Computed values

| crystal | symmetry | case | functional | remark | result |
|---|---|---|---|---|---|
| Cs2MnF6 | P-3m1 | +2% biaxial strain in the (0001) plane, other dimensions held | PBEsol | - | magnetic moment 0.33 μ_B/atom |
| Fm-3m Al(100) on R-3m LaCuO2(01-12), fit 2 | - | - | r2SCAN+rVV10 | - | smallest cross-interface atomic separation 1.79 Å; potential step due to the interface dipole 1.74 eV |
| orthorhombic HoAlO3 | - | - | r2SCAN | 4f levels left out | first-order pressure coefficient of the electronic gap 9.6 meV/GPa; theoretical bandgap volume deformation potential αV -2.07 eV; bulk modulus 216 GPa |
| SrRu2P2 | I4/mmm | - | r2SCAN | - | mean linear thermal expansivity at 100 K 6.4 ppm/K; mean linear thermal expansivity at 200 K 8.7 ppm/K; mean linear thermal expansivity at room temperature 9.5 ppm/K; mean linear thermal expansivity at 400 K 9.8 ppm/K; mean linear thermal expansivity at 500 K 10.0 ppm/K; mean linear thermal expansivity at 700 K 10.2 ppm/K |
| TaTiC | Cm | - | r2SCAN | - | crystal density 9.935 g/cm3; mean NN distance 2.133 Å; lattice constant a 5.317 Å; b lattice parameter 9.262 Å; lattice parameter c 4.904 Å; β (conventional cell) 90.19 deg |
| Li4CrO4 | Cmcm | - | r2SCAN+U | - | EFG Vzz (Cr) 4.04 ×10²¹ V/m²; quadrupole asymmetry parameter for chromium 0.25; size of the Cr NMR quadrupolar coupling CQ 14.6 MHz; highest-frequency Cr NQR line 7.40 MHz |
| AgCo2O4 | Cm | - | r2SCAN+U | - | site magnetic moment (max.) 1.09 μ_B; saturation magnetisation μ_0M_s 0.00 T; E(lowest non-FM order) − E(FM) -11.9 meV per magnetic atom |
| CsNa8B21O36 | I-4 | Cs on Na's site, site 8g at 0.17 0.21 0.26, in the growth that favours it most | r2SCAN with HSE06 band edges | - | E_form at the VBM (q = 0) 1.06 eV |
| Zr3Ag2Al7 | R-3m | - | r2SCAN | - | bare intraband plasma frequency ħω_p 2.96 eV; minimum Drude plasma frequency over polarization directions 2.70 eV; ħω of the lowest plasmon 15.48 eV; solar energy absorption of an opaque layer 43 %; T_lum (film thickness 10 nm) 19 %; width of the photon-energy range with hyperbolic dispersion 0.00 eV |
| YMo2N5 | Cmcm | - | r2SCAN | - | crystal density 4.66 g/cm3; energy above the lowest-energy combination of other phases 162 meV per atom; cohesive energy 5.62 eV atom⁻¹; total density of states (TDOS) at EF 0.01 per eV per atom |
| KPb2Br5 | I4/mcm | n-type conduction | HSE06 + spin-orbit coupling | - | Seebeck coefficient (1e+18 cm⁻³ doping, 600 K) -603 μV/K; Seebeck coefficient (1e+19 cm⁻³ doping, 600 K) -405 μV/K; Seebeck coefficient (1e+20 cm⁻³ doping, 600 K) -214 μV/K; Seebeck coefficient (1e+21 cm⁻³ doping, 600 K) -80 μV/K |
| Ba2SnO2Se2 | I4/mmm | - | r2SCAN + spin-orbit coupling | - | r²SCAN bandgap including SOC 0.35 eV |